First-principles data

We ran r2SCAN+rVV10 on Ba$_3$Fe$_3$Se$_7$ (space group P6$_3$mc, #186) and found that its formation enthalpy is -1.35 eV atom⁻¹.
We ran r2SCAN+rVV10 on SrBi$_2$ (space group P2$_1$/m, #11) and found that its formation enthalpy is -0.73 eV atom⁻¹.
When TlFePuO$_6$ (space group C2/c, #15) is calculated with r2SCAN+U, the formation enthalpy is -1.76 eV atom⁻¹.
When YZrNO$_2$ (space group I2$_1$2$_1$2$_1$, #24) is calculated with MACE-MPA-0 (machine-learned potential), the formation enthalpy is -2.80 eV atom⁻¹.
We ran TPSS on IrWO$_5$ (space group Amm2, #38) (remark: doubtful: it includes the strain energy of another functional's geometry) and found that its formation enthalpy is -1.32 eV atom⁻¹.
We ran r2SCAN+SOC on In$_2$GaNSb$_2$ (space group P3m1, #156) and found that its formation enthalpy is 0.11 eV atom⁻¹.
When Zn$_3$As$_2$O$_6$ (space group Pbam, #55) is calculated with r2SCAN meta-GGA, the formation enthalpy is -1.52 eV atom⁻¹.
When Rb$_3$Cd$_2$Cl$_4$F$_3$ (space group Imm2, #44) is calculated with r2SCAN+rVV10, the formation enthalpy is -2.27 eV atom⁻¹.
We ran r2SCAN meta-GGA on CuInSe2 (space group P-4m2) and found that its formation enthalpy is -0.56 eV atom⁻¹. As measured, CuInSe2 (I-42d) has a formation enthalpy of -200 kJ/mol.
We ran r2SCAN meta-GGA on HoCrO$_4$ (space group P2$_1$/c, #14) and found that its formation enthalpy is -2.80 eV atom⁻¹.
We ran BEEF-vdW on In$_2$Au$_4$BiSb (space group Amm2, #38) (1 + 1 superlattice) and found that its formation enthalpy is -0.10 eV atom⁻¹.
When YNi$_4$Rh (space group Cmmm, #65) is calculated with r2SCAN meta-GGA, the formation enthalpy is -0.33 eV atom⁻¹.
When C$_{16}$H$_{18}$ClN$_3$O$_2$ (space group P$\bar{1}$, #2) is calculated with r2SCAN+rVV10, the formation enthalpy is -0.21 eV atom⁻¹.
We ran DFT (PBEsol) on Sc$_3$GaAlN$_5$ (space group I4mm, #107) and found that its formation enthalpy is -1.44 eV atom⁻¹.
When cubic EuF$_2$ is calculated with RPBE, the formation enthalpy is -3.65 eV atom⁻¹. Measurements on it find a formation enthalpy of -1188 kJ/mol.
We ran r2SCAN meta-GGA on MgZrO$_3$ (space group R3c, #161) and found that its formation enthalpy is -3.39 eV atom⁻¹.
When CsRbSn$_2$Bi$_2$ (space group Cm, #8) is calculated with DFT (PBEsol), the formation enthalpy is -0.28 eV atom⁻¹.
When Mg$_2$Ni$_5$B$_4$ (space group C2/m, #12) is calculated with r2SCAN meta-GGA, the formation enthalpy is -0.16 eV atom⁻¹.
When InAl2GaAs2Sb2 (space group Cm) is calculated with PET-MAD-S 1.6 (machine-learned potential), the formation enthalpy is -0.34 eV atom⁻¹.
We ran r2SCAN+U on NiRh$_2$O$_6$ (space group P$\bar{3}$1m, #162) and found that its formation enthalpy is -0.86 eV atom⁻¹.
When Ni$_{13}$Ir$_3$ (space group Amm2, #38) is calculated with r2SCAN meta-GGA, the formation enthalpy is 0.02 eV atom⁻¹.
We ran MS0 on ZrVSb (space group I4/mmm, #139) and found that its formation enthalpy is -0.59 eV atom⁻¹.
When PtSnTe (space group Pca2$_1$, #29) is calculated with DFT (PBEsol), the formation enthalpy is -0.55 eV atom⁻¹.
When La2InAl (space group Imm2) is calculated with r2SCAN meta-GGA, the formation enthalpy is -0.53 eV atom⁻¹.